DFT results

We ran r2SCAN+rVV10 on monoclinic C$_{16}$H$_{10}$HgN$_4$S$_4$ in C2 and found that its b-axis hole mass m$_h$,b is 4.8 m0 and its effective hole mass along a direction tilted 2° from the c axis is 15 m0.